Computed values

crystal; space group; system; experiment; method; remark; result
YTiSbO6; P312; at 600 K; -; r2SCAN; -; "lattice thermal conductivity within one 100 nm grain (a) 3.5 W/(m K); lattice thermal conductivity within one 100 nm grain (b) 3.5 W/(m K); lattice thermal conductivity within one 100 nm grain (c) 2.9 W/(m K)"
tetragonal CsGe; I4_1/acd, tetragonal; -; CsGe (cubic, P-43n): density 4.28 g/cm³; r2SCAN; -; "shear modulus 8.1 GPa; Young's modulus 20.5 GPa; Poisson ratio 0.27; density 4.37 g/cm³; hydrostatic bulk modulus 14.9 GPa; universal anisotropy index 0.10"
monoclinic GaAlTe3; Cc, monoclinic; vacant aluminum site; -; r²SCAN+rVV10 with HSE06 band edges; further charges may be stable; "zero phonon line (hole capture at charge -2) 1.01 eV; relaxation energy (hole capture at charge -2) 0.53 eV; mean phonon energy (hole capture at charge -2) 7 meV; lower bound on the Huang Rhys factor (hole capture at charge -2) 74.7; classical barrier to nonradiative capture (hole capture at charge -2) 0.11 eV; emission peak if radiative (hole capture at charge -2) 0.48 eV"
YSc2Rh4Zn; R-3m; -; -; r2SCAN; -; "colour CIELAB (L*) 73; colour CIELAB (a*) 5; colour CIELAB (b*) 6; colour CIELAB (C*) 7"
tetragonal CaGa2Al2; P4/nmm, tetragonal; -; -; r2SCAN; -; "field gradient Vzz (Ca) 0.78 ×10²¹ V/m²; field gradient's asymmetry (Ca) 0.00; quadrupole coupling size (Ca) 0.766 MHz; highest NQR line (Ca) 0.164 MHz"
FeCo5; Cmmm; -; -; PBEsol+DMFT; -; "largest lasting moment of a d shell in the paramagnet 2.011 μB; largest instantaneous moment of a d shell 2.490 μB"
orthorhombic Sr6AgAu5; Cmmm, orthorhombic; -; -; r2SCAN; -; volume 27.9 Å³ per atom
cubic Sr6SnO8; Fm-3m, cubic; temp. 300 K; -; r2SCAN; -; "frequency below which heat is carried (50%) 52 cm-1; frequency below which heat is carried (90%) 141 cm-1"
trigonal Fe2O(CO3)2; P321, trigonal; -; -; r²SCAN+U shifted to the HSE06 gap; -; "refractive index at 589 nm (across c) 1.60; refractive index at 589 nm (along c) 1.67"
NiP2O6; C2/c; -; -; r²SCAN+U; -; calculated least direct gap 4.74 eV
monoclinic YZr5P6; C2/m, monoclinic; -; -; r2SCAN; metallic, and in good metals electrons carry most of the heat; "bulk over shear modulus 1.67; longitudinal sound speed 6.71 km/s; transverse sound speed 3.87 km/s; mean sound speed 4.30 km/s; Debye temperature 478 K; minimum lattice thermal conductivity 1.1 W/(m K)"
Zr2NiPdCu2Al2; P-4m2; -; -; r2SCAN; -; "electrons per atom (filled shells, Cu 3d) 9.7; band centre from the Fermi level (filled shells, Cu 3d) -3.41 eV; electrons per atom (filled shells, Al 3p) 2.6; band centre from the Fermi level (filled shells, Al 3p) -3.02 eV"
triclinic C12H11Cl2HgNO3; P-1, triclinic; -; -; r²SCAN+rVV10 shifted to the HSE06 gap; -; "onset of direct absorption at 1 per μm 3.45 eV; calculated onset above band gap 0.00 eV; direct absorption at 589 nm 0.00 per μm; efficiency of an ideal solar cell 0.5 μm thick by direct absorption 1.4 %"
monoclinic Ca2LaNbO6; Pc, monoclinic; vacant lanthanum site; -; HSE06; -; "transition level below conduction band (+3/+2) 4.79 eV; transition level below conduction band (+2/+1) 4.03 eV; transition level above valence band (+1/0) 1.58 eV; transition level below conduction band (+1/0) 3.52 eV"
Rb4Th2(P2Se6)3; P-1; Th vacancy, site 2i at 0.19 0.78 0.28; -; r²SCAN+rVV10 with HSE06 band edges; further charges may be stable; "unpaired electrons (charge 0) 0.00; unpaired electrons (charge -1) 1; unpaired electrons (charge -2) 0.00"
Ru2CrAl; P4/mmm; -; -; r2SCAN; -; "reflectance (450 nm) 56 %; reflectance (550 nm) 56 %; reflectance (633 nm) 62 %; reflectance (650 nm) 63 %"